Simulation summary

formula & symmetry & case & functional & largest screened d-shell local moment in the paramagnetic phase [Bohr magnetons] & maximum instantaneous local moment of a d shell [Bohr magnetons] & quasiparticle mass renormalisation \\
\hline
ScRhCu$_{2}$ & #123 & - & PBEsol+DMFT & 0.035 & 1.131 & 1.009 \\
TiB$_{2}$ & #191 & fixed InB$_{2}$ cell & PBEsol+DMFT & 0.041 & 1.575 & 1.177 \\